Calculated properties

formula	symmetry	case	method	remark	result
Ca4BiSbS	I4mm, #107	-	r2SCAN+rVV10	-	shortest Ca–S distance 2.57 Å; shortest Ca–Sb distance 3.12 Å; shortest Ca–Bi distance 3.13 Å
PrPt2 (111)/Ni2Si (001) interface	-	-	r2SCAN+rVV10	-	work of separation per unit area 3.45 J m-2; minimum interfacial distance 2.37 Å; work function of the film minus that of the substrate -0.97 eV
Th3PuN6	P-1, #2	-	DFT-r2SCAN	-	V/N 17.1 Å^3/atom
Hf2Cr2C3	C2/m	-	DFT-r2SCAN	-	B0 194 GPa
CaPdF5	Immm, #71	-	DFT-r2SCAN	has imaginary modes	phonon ω_min (imaginary modes negative) -132 cm⁻¹; maximum phonon wavenumber 669 cm⁻¹; frequency of the uppermost LO branch as q → 0 669 cm⁻¹
film of a-Ti0.7Hf0.3O1.71N0.19 on 4H-SiC	-	-	dielectric-dependent PBE0	a learned potential made the glass	theoretical Eg,ins 4.244 eV
Ba4SeS3	P2/m	-	r2SCAN+rVV10	-	average volume of barium atoms by Bader partitioning 28.7 Å^3; average volume of selenium atoms by Bader partitioning 40.0 Å^3; average volume of sulfur atoms by Bader partitioning 36.3 Å^3
CsMgCl3·6H2O	C2/c, #15	-	DFT-r2SCAN	-	ratio of bulk to shear moduli (K/G) 2.12; compressional wave velocity 3.86 km s⁻¹; shear wave velocity 2.08 km s⁻¹; average acoustic velocity 2.32 km s⁻¹; θ_Debye 290 K; glass limit of κ_lat 0.79 W/mK
diamond cubic Sn	-	substitutional yttrium (YSn), 1 of 32 replaced	DFT-r2SCAN	doubtful	near-Fermi-level density of states (DOS, window half-width ≈ 0.4 eV) 0.214 states/eV per atom
Rb2NaUCl8	P2/m, #10	-	r2SCAN+U	-	V/N 37.0 Å^3/atom
AuBe	P213, #198	(110) face, Be termination above AuBe	DFT-r2SCAN	-	perpendicular relaxation of the outermost beryllium atoms away from the slab's central plane -0.41 Å
MgSnP2O7	P-1, #2	-	DFT-r2SCAN	-	⟨q_Bader⟩(Mg) 1.79 e; ⟨q_Bader⟩(Sn) 1.56 e; ⟨q_Bader⟩(P) 3.87 e; ⟨q_Bader⟩(O) -1.59 e
Na2MoCl6	R-3, #148	-	r2SCAN+U+rVV10	-	E above hull 20 meV/atom; ρ 2.68 g/cm³
amorphous Al28.57Mg14.29O57.14	-	chlorine dopant on an oxygen site (ClO), mean of the individual site values, EF at the valence band top, Δμ = 0 relative to the Cl2 and O2 molecules	DFT-HSE06	this method failed its lab check; a learned potential made the glass	formation energy of the +1 charge state 0.45 eV
Ba4Sr2Hf4Nb4O19	I4/mmm, #139	-	DFT-r2SCAN	-	ρ 7.41 g/cm³; decomposition energy (negative if stable) 37 meV/atom; atomisation energy per atom 6.81 eV per atom; DOS at the Fermi level 0.08 per eV per atom
Ag2ZnSiO4	Pc	neutral Zn vacancy, Zn-rich	DFT-r2SCAN	-	unrelaxed formation energy E_f 6.54 eV; net magnetic moment change Δμ 0.0 μ_B
Mg6Zn2Sn	Immm, #71	-	DFT-r2SCAN	-	maximum ρλ over the transport axes 19.3 ×10⁻¹⁶ Ω m²
SrIn4	Cmcm	-	DFT-r2SCAN	-	real part of the relative permittivity at 633 nm -19; imaginary part of the dielectric function at 633 nm 15
Rb4BaSi3O9	Ama2	-	DFT-r2SCAN	-	V/N 17.0 Å^3/atom
Ru4Al3Ge	Pmmm, #47	-	DFT-PBEsol	-	formation energy per atom -0.58 eV per atom
Ge	P43212, #96	-	HSE06 + SOC	-	undoped Seebeck coefficient at 600 K -315 μV K⁻¹; undoped Seebeck coefficient at 900 K -230 μV K⁻¹
MgZn3S4	Pm	-	DFT-r2SCAN	-	largest linear electro-optic coefficient 1.23 pm/V; maximum electro-optic figure of merit n³r 13.7 pm/V; maximum electro-optic figure of merit n³r/ε (ε along the field) 1.68 pm/V
SrTi2Nb2O6	P4/mmm, #123	-	r2SCAN+U	metallic, and in good metals electrons carry most of the heat	ratio of bulk to shear moduli (K/G) 1.89; compressional wave velocity 7.61 km s⁻¹; shear wave velocity 4.24 km s⁻¹; average acoustic velocity 4.72 km s⁻¹; θ_Debye 610 K; glass limit of κ_lat 1.7 W/mK
CrTiAs2	P-3m1, #164	-	r2SCAN+SOC	-	near-Fermi-level density of states (DOS, window half-width ≈ 0.4 eV) 0.548 states/eV per atom; largest local magnetic moment (spin contribution) 3.125 μ_B; maximum absolute site-resolved orbital moment m_orb 0.010 μ_B